{"compound": "α-Ti3Au", "space_group": "Pm-3m", "method": "r2SCAN+rVV10", "volume of the unit cell [Å³]": 66.12, "number of atoms in the cell": 4}
{"compound": "Cs3ScBr6", "space_group": "Fm-3m", "method": "DFT-LDA", "unit-cell volume (40 atoms) [Å³]": 1589, "volume per atom [Å³]": 39.71}